Simulation summary

With HSE06, we obtain for Cd3SSe2 (I-4m2) a volume of 27.8 Å³ per atom. Calculations on O1 S6 Sn2 Sr2 Zn1 (#113) with vdW-DF3-opt2 yield a volume of 24.5 Å³ per atom. With r²SCAN, we obtain for Co1 Fe1 Si1 V1 (#216) a volume of 11.1 Å³ per atom. Calculations on Ag8 Al2 Ga1 (#12) with r²SCAN yield a volume of 16.7 Å³ per atom.